r2SCAN predicts that HfSr4O6 in R-3c has a unit cell volume (hexagonal axes, 66 atoms) of 1034 Å³.
r2SCAN+rVV10 gives hexagonal antiperovskite BiBa3N a unit cell volume (10 atoms) of 335.0 Å³.